Simulation summary

Q: What does a thermal average over PBEsol's bands (fitted to HSE06's, with spin-orbit coupling) give for zinc-blende ZnSe in F-43m?
A: The conductivity effective mass of holes from the HSE06 band structure is 0.664 mₑ.

Task: estimate the a thermal average over PBEsol's bands (fitted to HSE06's, with spin-orbit coupling) result for chalcopyrite ZGP in I4̄2d.
Answer: conductivity effective mass of holes from the HSE06 band structure 0.448 mₑ